Simulation summary

Task: estimate the PBEsol+DMFT at 600 K with a fixed double counting result for C40 chromium disilicide (No. 180).
Answer: magnetic-ion character at the poorer band edge in DMFT, set to 0 if gapless or if a wide band determines the gap 0.00 %

Task: estimate the HSE result for Ac1 Cu1 F6 (No. 12) (at 2.5 GPa).
Answer: lattice parameter a 6.132 Å, unit cell dimension b 7.103 Å, c 4.690 Å, density ρ 6.749 g/cm³, avg. NN distance rNN 1.963 Å and minimum first-shell distance around Ac 2.640 Å

Task: estimate the r²SCAN result for the (11-1) facet of zinc diselenite (ZnSe2O5) (No. 15) (O-terminated, with Se beneath, from the bulk band edges).
Answer: E_vac − E_VBM 6.41 eV

Task: estimate the r2SCAN+rVV10 result for Ca7 Cl12 Se1 (No. 148).
Answer: mean Ca Bader volume 13.3 Å^3, mean Se Bader volume 35.8 Å^3 and mean Cl Bader volume 36.0 Å^3

Q: What does r2SCAN+rVV10 give for glassy zinc aluminum oxide (Al/(Zn+Al) = 0.4) (remark: a learned potential made the glass)?
A: The cv (harmonic, 500 K) is 0.696 kJ/(kg K) and the cv (harmonic, 600 K) is 0.722 kJ/(kg K).

Q: What does r²SCAN give for silicon nitride imide (Si2N3H) (No. 36)?
A: The cell volume per atom is 10.0 Å³/atom.

Q: What does r2SCAN+rVV10 give for rhombohedral Bi(01-12) on orthorhombic RuGa2(010), lattice match 2 (remark: this method failed a lab check: work of separation)?
A: The work per unit area to separate the interface into two free surfaces is 1.68 J/m².

Q: What does r²SCAN give for Cd1 Rb3 Sn4 (No. 59)?
A: The intraband plasma frequency is 2.42 eV, the RMS Fermi velocity is 5.58 ×10⁵ m/s, the ρ0 × λ is 57.3 ×10⁻¹⁶ Ω m², the minimum plasma energy ħω_p is 0.73 eV, the maximum Drude plasma frequency is 3.66 eV and the resistivity–mean free path product along the best axis is 33.7 ×10⁻¹⁶ Ω m².